* Fm-3m BaF2(111) on P63/mmc WSe2(0001): r2SCAN+rVV10 with HSE06 band edges barrier height for holes going from BaF2 to WSe2 -3.86 eV, barrier height for electrons going from WSe2 to BaF2 3.56 eV
* (0 1 0)-oriented AgInI4 surface in P2/c: r2SCAN+rVV10 surface energy γ 0.2 J m⁻²
* BaPtIn3 in P4/nmm: r2SCAN mean Bader atomic volume of barium 27.7 Å^3, mean Bader atomic volume of platinum 29.7 Å^3, mean Bader atomic volume of indium 25.8 Å^3
* Fm-3m KCl(100)/P21/c LaVO4(001) interface: r2SCAN+rVV10 work of separation per unit area 0.375 J m⁻², shortest interatomic distance across the interface 2.74 Å, interfacial dipole energy -1.01 eV
* VB2O4 in C2/c: HSE06 total magnetic moment per atom 0.0 Bohr magnetons per atom
* CsNaHg2Br6 in R-3: HSE06 calculated band gap 3.3 eV
* a-InGaZnO4, Al(In) defect, mean of the individual site values: r2SCAN (remark: the same calculation in HSE06 failed its lab check; a learned potential made the glass) (+/0) CTL above the VBM 0.00 eV
* ScNi4Si2 in P42/mnm: r2SCAN NN Ni–Si separation 2.28 Å, NN Sc–Si separation 2.74 Å
* BaAg2PuCl8 in P-1: r2SCAN+rVV10 effective hole mass at 19 degrees from the direction perpendicular to the a–c plane 2.1 m0, hole mass 18° off the c-axis 3.7 m0, effective mass of holes at 13° to the a-axis 18 m0
* petalite (LiAlSi4O10): r2SCAN effective mass of holes at 2° to the a-axis 2.9 m0, effective hole mass along a direction tilted 2° from the normal to the a–b plane 12 m0, hole eff. mass (b direction) 16 m0
* La5CTe4 in I4/m, (001) surface: RPBE N adsorption energy (RPBE) -1.87 eV
* CoSnF6 in I4/m, ISPIN = 1: HSE06 calculated band gap 0.0 eV
* GaTeCl in Pnnm, F on Te's site: r2SCAN+rVV10 with HSE06 band edges (remark: further charges may be stable) zero-phonon energy for electron capture at a centre of charge +1 1.64 eV, Franck–Condon relaxation energy on electron trapping by the +1 charge state 1.08 eV, mean phonon energy of the q → q − 1 electron-capture transition with q = +1 13 meV, lower limit of the Huang-Rhys parameter for electron capture at q = +1 83.7, classical ΔE_b for nonradiative electron capture at charge +1 0.07 eV
* Zr2SnN in R-3m: r2SCAN electronic density of states at the Fermi level N(E_F) 0.45 per eV per atom
* CaCo(CO3)2 in R-3, (0001) surface, ending in half a plane of Co over CO3, from the bulk band edges: HSE06 surface ionisation energy 7.0 eV
* KNa2ScBr6 in R3: r2SCAN+rVV10 shifted to the HSE06 gap refractive index in the long-wavelength limit 1.75, high-frequency dielectric constant ε_∞ 3.06, index of refraction n for 589 nm light 1.79, birefringence Δn at long wavelengths 0.005, birefringence Δn at 589 nm 0.006, Abbe's number 26
* SrMgIr2Ga2 in P-3m1: r2SCAN lightness (L*) 79, redness (a*) -2, CIELAB yellow-blue coordinate b* 4, CIE 1976 a,b chroma 4
* YB2C2 in P4/mbm: HSE06+SOC intrinsic electrical conductivity in the a direction divided by the relaxation time at 300 K 610 ×10¹⁸ per Ω m s, intrinsic electrical conductivity in the a direction divided by the relaxation time at 600 K 610 ×10¹⁸ per Ω m s, intrinsic electrical conductivity in the a direction divided by the relaxation time at 900 K 610 ×10¹⁸ per Ω m s, intrinsic σ/τ along c at 300 K 600 ×10¹⁸ per Ω m s, intrinsic σ/τ along c at 600 K 590 ×10¹⁸ per Ω m s, intrinsic σ/τ along c at 900 K 580 ×10¹⁸ per Ω m s
* Pnma TlAgTe(100) on F-43m ZnS(100): r2SCAN+rVV10 work of separation per unit area 0.55 J m⁻², shortest interatomic distance across the interface 2.57 Å, interfacial dipole energy -0.42 eV
* (0 1 0)-oriented Co3Cr4(PO4)6 surface in P-1, terminated by O (out of CrO3), with CrO2 (out of CrO3) and P beneath: r2SCAN+U perpendicular relaxation of the outermost oxygen atoms away from the slab's central plane -0.16 Å
* Cr2Mn, slab model of the (0001) surface, ~12 Å slab cut parallel to the {111} planes of the cubic parent structure: HSE06 density of states within about 0.2 eV of the Fermi energy 0.543 states/eV per atom
* WCo3 in I4/mmm: r2SCAN imaginary part of the dielectric constant due to interband transitions at 3 eV 39, imaginary part of the dielectric constant due to interband transitions at 5 eV 9.8
* VZn3 in Cmcm: SevenNet-0 (machine-learned potential) min. optical phonon freq. at Γ (imag. as negative) -46.30 cm⁻¹
* Er2MgSe4 spinel, fluorine atom occupying a selenium lattice site (FSe), growth conditions giving the lowest defect formation energy: r2SCAN+rVV10 with HSE06 band edges defect formation energy with E_F halfway between the VBM and CBM 0.38 eV